Computed values

[r²SCAN+U] rhombohedral LiNiF₆ (R-3): net magnetic moment per formula unit = 1.00 μB
[PBEsol] RbAlMo2O8 (P-3m1): net magnetic moment per formula unit = 0.00 μB
[r²SCAN+rVV10] orthorhombic SnMo₂O₅ (Pmmm): net magnetic moment per formula unit = 0.00 μB
[BEEF-vdW] cubic ScFeIrRh (F-43m): net magnetic moment per formula unit = 4.41 μB
[PBEsol+SOC] Ti3Ag5 (Amm2) (remark: another spin order may be lower): net magnetic moment per formula unit = 2.49 μB
[r²SCAN+rVV10] rhombohedral NaBa₃Cu₃P₃ (R3m): net magnetic moment per formula unit = 0.00 μB
[r²SCAN+rVV10] InSe (I4/m): net magnetic moment per formula unit = 0.00 μB
[PBEsol] hexagonal Hf₅Si₃B (P6₃/mcm): net magnetic moment per formula unit = 0.00 μB
[r²SCAN+U] monoclinic ScV₂O₆ (Cm): net magnetic moment per formula unit = 1.00 μB
[HSE06+D3] rhombohedral BaHgO₂ (R-3m): net magnetic moment per formula unit = 0.00 μB
[r2SCAN] Zr6P2O (C2/m): net magnetic moment per formula unit = 0.00 μB
[r²SCAN+rVV10] ScRuH3 (Pm-3m): net magnetic moment per formula unit = 0.00 μB
[r2SCAN] Ga2Nb11O18 (P-1): net magnetic moment per formula unit = 0.00 μB
[r²SCAN+D4] rhombohedral Sb₂SeBr (R-3m): net magnetic moment per formula unit = 0.00 μB
[r2SCAN] cubic Sr₃Co₄Ge₄ (I-43m): net magnetic moment per formula unit = 0.00 μB
[r2SCAN] rhombohedral YCo₁₄Ni₆Al₂B₆ (R3m): net magnetic moment per formula unit = 21.25 μB
[r2SCAN] orthorhombic Tm₃Cu₄Ga₄ (Immm) (remark: 4f moments left out): net magnetic moment per formula unit = 0.00 μB
[r²SCAN+rVV10] orthorhombic WMoSe₄ (Ama2): net magnetic moment per formula unit = 0.00 μB
[r²SCAN+rVV10] trigonal HfTi₂Nb₅Se₁₂ (P321) (remark: the magnetic order is undecided): net magnetic moment per formula unit = 1.63 μB
[r2SCAN] orthorhombic Ca₈Au₃Si₁₂ (Amm2): net magnetic moment per formula unit = 0.00 μB
[HSE06+D3] β-tantalum oxynitride (P2₁/c): net magnetic moment per formula unit = 0.00 μB
[PBE] orthorhombic Hf₃Fe₂Ge₃ (Cmcm): net magnetic moment per formula unit = 0.00 μB
[r2SCAN] tetragonal Ga₂MoO₆ (P4₂/mnm): net magnetic moment per formula unit = 0.00 μB
[TM] tetragonal FeNiCu₂ (P4mm): net magnetic moment per formula unit = 3.23 μB
[r2SCAN] rhombohedral CaPbTi₂O₆ (R3): net magnetic moment per formula unit = 0.00 μB
[r2SCAN] cubic Mn₂VGe (Fm-3m): net magnetic moment per formula unit = 4.94 μB
[r2SCAN] GdCu (Pm-3m): net magnetic moment per formula unit = 0.00 μB
[r2SCAN] Ti3CoBe2Al3 (P-62m): net magnetic moment per formula unit = 0.00 μB
[PBE] tetragonal CoIrO₄ (P-42₁m): net magnetic moment per formula unit = 0.14 μB
[r2SCAN] rhombohedral SbAs (antimony arsenide) (R-3m): net magnetic moment per formula unit = 0.00 μB
[r²SCAN+U] monoclinic Bi₂NiFeO₆ (Pc): net magnetic moment per formula unit = 0.00 μB
[rev-vdW-DF2] hexagonal MoPI (P-6m2) (remark: another spin order may be lower): net magnetic moment per formula unit = 1.04 μB